Calculated properties

compound  symmetry  theory  remark  result
tetragonal ZnHgMg30Se31  No. 99  r2SCAN+rVV10  -  total magnetic moment per formula unit 0.00 μB
orthorhombic AgK2Cl3  No. 44  r2SCAN+rVV10  -  total magnetic moment 0.00 μB per formula unit
monoclinic SnBaI4  No. 13  hybrid DFT (HSE06)  -  magnetic moment 0.00 μB per formula unit
monoclinic Sc2CuLiS4  No. 12  DFT (r2SCAN)  -  magnetic moment per formula unit 0.00 μB
monoclinic TlKSe3  No. 14  DFT (r2SCAN)  -  total spin moment 0.00 μB per formula unit
trigonal AlMoFe  No. 164  r2SCAN+SOC  not the ground state  magnetic moment per formula unit 1.94 μB
trigonal ScCaSrN2  No. 156  DFT (r2SCAN)  -  total magnetic moment per formula unit 0.00 μB
monoclinic HgBi2Se2Cl4  No. 14  DFT (r2SCAN)  -  magnetic moment 0.00 μB per formula unit
tetragonal Zn2UGe2  No. 139  r2SCAN-L  another spin order may be lower  total magnetic moment per formula unit 2.33 μB
Ba2Mn2S5  P4/mmm  DFT (r2SCAN)  -  magnetic moment per formula unit 0.00 μB
tetragonal YCeO2I2  No. 99  r2SCAN+rVV10  -  total magnetic moment per formula unit 0.00 μB
tetragonal Cu2YbSr2O4Cl2  No. 139  r2SCAN+U  -  total magnetic moment 0.00 μB per formula unit
NiFeSe2  P-4m2  rev-vdW-DF2  not the ground state  total magnetic moment 1.44 μB/formula unit
NaYbMnO3  Cmcm  r2SCAN+U  -  total spin moment 0.00 μB per formula unit
orthorhombic BeIrHf  No. 62  DFT (r2SCAN)  -  magnetic moment per formula unit 0.00 μB
cubic magnesium monoxide (MgO)  No. 225  r2SCAN+U  -  total magnetic moment 0.00 μB per formula unit
tetragonal Zn2Au4MnTi  No. 123  DFT (r2SCAN)  another spin order may be lower  total spin moment 4.36 μB per formula unit
tetragonal Mn2Sb  P4/nmm  LAK  in its own antiferromagnetic order  net magnetic moment 0.00 μB per formula unit
cubic PbRuFe2  No. 225  DFT (r2SCAN)  another spin order may be lower  total spin moment 6.85 μB per formula unit
monoclinic RbSnCO3F  No. 8  DFT (r2SCAN)  -  net moment 0.00 μB/formula unit
L12 Ni3V  -  DFT-PBEsol  other calculations of this phase find no net moment  magnetic moment 1.05 μB/formula unit
orthorhombic CuFe2Ba3O8  No. 47  r2SCAN-L  another spin order may be lower  total spin moment 7.74 μB per formula unit
trigonal Mn2AcO6  No. 162  DFT (r2SCAN)  -  total spin moment per formula unit 5.00 μB
Zn4HfTi5O16  Cm  r2SCANh  -  magnetic moment 0.00 μB/formula unit
orthorhombic Mn3B4  No. 71  DFT (r2SCAN)  -  total spin moment 6.60 μB per formula unit
cubic RuAcO3  No. 221  DFT (r2SCAN)  the magnetic order is undecided  total magnetic moment per formula unit 0.00 μB
trigonal Nb2CBi  No. 164  DFT (r2SCAN)  -  total magnetic moment 0.00 μB per formula unit
tetragonal HfZn2O4  No. 91  hybrid DFT (HSE06)  -  magnetic moment per formula unit 0.00 μB
Mn2As  P4/nmm  DFT (r2SCAN)  -  total spin moment 0.00 μB/formula unit
tetragonal Cu3W7Zr2  No. 123  DFT (r2SCAN)  -  net magnetic moment 0.00 μB/formula unit
orthorhombic LNO327 (La3Ni2O7)  No. 63  r2SCAN+U  -  net moment per formula unit 3.0 μB
tetragonal SbCrN  No. 129  WC  -  net magnetic moment 0.11 μB/formula unit